Calculated properties

Crystal & Space group & Case & Functional & Result \\
\hline
MgNbRh2 & P4/mmm & - & PBEsol+DMFT & calculated band gap 0.00 eV \\
Sr3VN3 & Cmcm & at 300 K & r²SCAN & frequency below which heat is carried in 100 nm grains (50%) 74 cm-1; frequency below which heat is carried in 100 nm grains (90%) 260 cm-1 \\